Simulation summary

According to r²SCAN, YRuB₂ [Pnma, orthorhombic] has a unit cell volume (Z = 4) of 198.9 Å³. According to MACE-MPA-0+D3(BJ) (machine-learned potential), AlB₃P₄ [P6̄m2, hexagonal] (remark: doubtful: it relaxed to a cell whose proportions differ from the given one's by over 8%) has a unit cell volume of 124.6 Å³ and a number of atoms in the cell of 8. According to rVV10, ZrTi2Se6 [R-3] has a unit cell volume (hexagonal axes) of 639.2 Å³, a number of formula units Z of 3 and a volume per atom of 23.67 Å³. At the GGA-PBE level, Sn₂GeSi₃N₈ [Pm, monoclinic] shows a unit cell volume of 179.4 Å³ and a number of formula units Z of 1.